Compound  Theory  Remark  Result
GaAs/Al0.8125Ga0.1875As heterojunction (substrate: Al0.8125Ga0.1875As(001))  HSE06 + SOC  -  electron barrier from the first layer into the second 0.217 eV; hole barrier from the first layer into the second 0.489 eV; theoretical first layer's gap 1.276 eV; theoretical second layer's gap 1.983 eV
GaAs/In0.5Ga0.5As0.25P0.75 on GaAs(001)  HSE06 + SOC  -  electron barrier from the first layer into the second 0.044 eV; hole barrier from the first layer into the second 0.283 eV; theoretical first layer's gap 1.304 eV; theoretical second layer's gap 1.632 eV
Ge/In0.3125Ga0.6875As0.3125P0.6875 on AlAs0.9375P0.0625(110)  HSE06 + SOC  this method failed a lab check: barrier for electrons  electron barrier from the first layer into the second 0.128 eV
β-AlGaO3/β-AlIn0.25Ga0.75O3 on β-AlGaO3(001)  a dielectric-dependent hybrid + SOC  -  electron barrier from the first layer into the second -0.490 eV; theoretical first layer's gap 6.349 eV; theoretical second layer's gap 5.842 eV
BiAl0.75Y0.25O3/LaScO3 heterojunction (substrate: KNb0.5Sb0.5O3(001))  a dielectric-dependent hybrid + SOC  this method failed a lab check: barrier for electrons  electron barrier from the first layer into the second 2.277 eV
CdS0.0625Te0.9375/MgTe on CdTe(110)  HSE06 + SOC  -  electron barrier from the first layer into the second 1.088 eV; hole barrier from the first layer into the second 0.652 eV; theoretical first layer's gap 1.151 eV; theoretical second layer's gap 2.891 eV
Si0.0625Ge0.9375/Zn0.375Cd0.625S heterojunction (substrate: Ge(110))  HSE06 + SOC  this method failed a lab check: barrier for electrons  electron barrier from the first layer into the second -0.254 eV
Ba0.5Ca0.5Sn0.25Ti0.75O3/La0.5Y0.5ScO3 heterojunction (substrate: SrTiO3(001))  a dielectric-dependent hybrid + SOC  this method failed a lab check: barrier for electrons  electron barrier from the first layer into the second 2.726 eV
GaAs/In0.5625Ga0.4375P on GaAs(001)  HSE06 + SOC  -  electron barrier from the first layer into the second 0.102 eV; hole barrier from the first layer into the second 0.429 eV; theoretical first layer's gap 1.304 eV; theoretical second layer's gap 1.835 eV
AlAs/Al0.5Ga0.5As heterojunction (substrate: GaAs(001))  HSE06 + SOC  -  electron barrier from the first layer into the second 0.281 eV; hole barrier from the first layer into the second -0.297 eV; theoretical first layer's gap 1.971 eV; theoretical second layer's gap 1.956 eV
Ba0.5Ca0.5Hf0.25Ti0.75O3/LaScO3 on K0.5Na0.5TaO3(001)  a dielectric-dependent hybrid + SOC  this method failed a lab check: barrier for electrons  electron barrier from the first layer into the second 2.624 eV
Al0.5625Ga0.4375Sb/AlSb heterojunction (substrate: GaSb(110))  HSE06 + SOC  -  electron barrier from the first layer into the second 0.049 eV; hole barrier from the first layer into the second 0.189 eV; theoretical first layer's gap 1.196 eV; theoretical second layer's gap 1.433 eV